compound & symmetry & system & method & remark & result \\
\hline
monoclinic AlSeBr₇ & Pc, #7 & - & r²SCAN+rVV10 & - & bulk modulus K 12 GPa \\
amorphous Si₃N₄ & - & I_N, averaged over sites, EF = E_VBM, μ referenced to solid I2 and molecular N₂ & DFT (r2SCAN) & the same calculation in HSE06 failed its lab check in oxides; a learned potential made the glass; a lower structure may be missing & defect formation energy (q = +2) 4.84 eV; defect formation energy (q = +1) 5.86 eV; defect formation energy (q = 0) 6.50 eV; defect formation energy (q = -1) 8.61 eV \\